{"compound": "Rb₂PdTe₂", "space_group": "Immm, #71", "system": "at a temperature of 300 K", "method": "r2SCAN+rVV10", "median free path ℓ of the phonons that carry heat [nm]": 19, "median group velocity vg of the heat carriers [km s⁻¹]": 1.8, "median phonon lifetime (heat-carrying modes) [ps]": 10}
{"compound": "K₂MgZr₂Se₆", "space_group": "C2/m, #12", "system": "at a temperature of 300 K", "method": "r2SCAN+rVV10", "median free path ℓ of the phonons that carry heat [nm]": 14, "median group velocity vg of the heat carriers [km s⁻¹]": 2.1, "median phonon lifetime (heat-carrying modes) [ps]": 6.5}
{"compound": "strontium gallium tantalate", "space_group": "C2/m, #12", "system": "at a temperature of 300 K", "method": "r2SCAN", "median free path ℓ of the phonons that carry heat [nm]": 3.8, "median group velocity vg of the heat carriers [km s⁻¹]": 2.9, "median phonon lifetime (heat-carrying modes) [ps]": 1.8}
{"compound": "lanthanum zirconate", "space_group": "C2/m, #12", "system": "at a temperature of 300 K", "method": "r2SCAN", "median free path ℓ of the phonons that carry heat [nm]": 33, "median group velocity vg of the heat carriers [km s⁻¹]": 2.9, "median phonon lifetime (heat-carrying modes) [ps]": 10}
{"compound": "Mn₂Ge₃O₈", "space_group": "C2/m, #12", "system": "at a temperature of 300 K", "method": "r2SCAN+U", "median free path ℓ of the phonons that carry heat [nm]": 50, "median group velocity vg of the heat carriers [km s⁻¹]": 4.1, "median phonon lifetime (heat-carrying modes) [ps]": 12}
{"compound": "W₃MoTe₆Se₂", "space_group": "P6̄m2, #187", "system": "at a temperature of 300 K", "method": "r2SCAN+rVV10", "median free path ℓ of the phonons that carry heat [nm]": 130, "median group velocity vg of the heat carriers [km s⁻¹]": 2.2, "median phonon lifetime (heat-carrying modes) [ps]": 50}
{"compound": "Gd₂OSeF₂", "space_group": "P6₃/m, #176", "system": "at a temperature of 300 K", "method": "r2SCAN", "median free path ℓ of the phonons that carry heat [nm]": 28, "median group velocity vg of the heat carriers [km s⁻¹]": 2.2, "median phonon lifetime (heat-carrying modes) [ps]": 12}
{"compound": "CuMg2V2O8", "space_group": "P21/c", "system": "at 600 K", "method": "r2SCAN", "median free path ℓ of the phonons that carry heat [nm]": 14, "median group velocity vg of the heat carriers [km s⁻¹]": 3.6, "median phonon lifetime (heat-carrying modes) [ps]": 3.9}